With r²SCAN with HSE06 band edges, we obtain for a S-on-Zn antisite (SZn) in Zn$_4$SeS$_3$ [R3m] (at (0, 0, 0.5), Wyckoff 3a) (remark: further charges may be stable) a (+/0) defect level above the top of the valence band of 0.32 eV, a (+/0) defect level below the bottom of the conduction band of 2.40 eV, a (0/-) defect level above the top of the valence band of 1.46 eV, a (0/-) defect level below the bottom of the conduction band of 1.26 eV, a (-/2-) defect level above the top of the valence band of 1.67 eV and a (-/2-) defect level below the bottom of the conduction band of 1.05 eV.
Calculations on molybdenum(110)/brookite-structured titanium dioxide (110) with r²SCAN+rVV10 yield a film–substrate separation of 1.88 Å.
Calculations on the Mg-Si pair (MgGa–SiAs) in gallium arsenide (GaAs) with HSE yield a binding energy E$_b$ (energy cost of separating the pair) for Mg$_{Ga}^{-}$ + Si$_{As}^{-}$ + 2 h⁺ → (Mg$_{Ga}$-Si$_{As}$)$^{0}$ of 0.06 eV, a binding energy E$_b$ (energy cost of separating the pair) for Mg$_{Ga}^{-}$ + Si$_{As}^{-}$ + h⁺ → (Mg$_{Ga}$-Si$_{As}$)$^{-}$ of -0.06 eV and a binding energy E$_b$ (energy cost of separating the pair) for Mg$_{Ga}^{-}$ + Si$_{As}^{-}$ → (Mg$_{Ga}$-Si$_{As}$)$^{2-}$ of -0.86 eV.
With GGA-PBEsol, we obtain for NiAgGaAl [F-43m] a frequency of the lowest Γ-point optical mode (negative values denote imaginary frequencies) of 106.3 cm^-1, an electron-phonon mass enhancement parameter λ of 0.554 and a 300 K electron mean free path of 7.758 nm.
With PBE0, we obtain for C$_9$H$_7$As$_3$ [P-1] a calculated lowest direct bandgap of 1.857 eV.
With r²SCAN+rVV10 with HSE06 band edges, we obtain for F-43m GaAs(111)A on F-43m GaP(111)B, fit 3 (remark: not checked against measurements) a valence band offset ΔE$_v$ (positive if lower in the substrate) of 0.52 eV and a conduction band offset ΔE$_c$ (positive if lower in the substrate) of -0.39 eV.
With r²SCAN, we obtain for Ti$_6$RhPd$_5$ [Immm] a product of resistivity and electron mean free path along the least favourable axis of 12.5 ×10⁻¹⁶ Ω m².
Calculations on ScAlN$_2$ [P4/mmm] (under 1.5 GPa) with GGA-PBEsol yield a frequency of the lowest Γ-point optical mode (negative values denote imaginary frequencies) of 193.2 cm^-1.
With HSE06 with spin–orbit coupling, we obtain for the MgSeTe (75% Te)/magnesium telluride interface grown on CdTe(001) a conduction band offset ΔE$_c$ (positive if lower in the first layer) of 0.262 eV, a valence band offset ΔE$_v$ (positive if lower in the second layer) of -0.017 eV, a calculated band gap of the first layer of 2.689 eV and a calculated band gap of the second layer of 2.935 eV.
Calculations on Al$_5$PSb$_4$ [I-4] (lattice fixed to that of Ga$_5$PSb$_4$) with HSE yield a calculated lowest direct bandgap of 2.129 eV.
With r²SCAN with spin–orbit coupling, we obtain for CuGaGeTe$_4$ [I-4] a VB split-off energy of 0.66 eV, a valence-band spin splitting of 0.00 meV, a valence-band spin-splitting coefficient α of 0.29 eV Å, a conduction band spin-splitting energy of 0.00 meV and a spin-splitting parameter α of the conduction band of 0.12 eV Å.
Calculations on KZrSnF$_7$ [Pmna] with r²SCAN yield a Zr–F nearest-neighbor distance of 2.01 Å, a Sn–F nearest-neighbor distance of 2.13 Å and a K–F nearest-neighbor distance of 2.78 Å.